First-principles data

r2SCAN+D4 predicts that 2H-WSe2 has a calculated energy gap of a single layer in vacuum of 1.69 eV.